Within VASP (PBEsol with hybrid band edges), BP:Be ([Be] = 10^18.43 cm⁻³, growth temperature 1100 °C, anion share 1) is found to have a log10 of the holes per cm³ of 18.16, a log10 of the solubility per cm³ of 18.29 and a supersaturation of 0.0733 eV.

Within PBEsol, AgAu [P4/mmm] is found to have a bulk modulus of 148 GPa.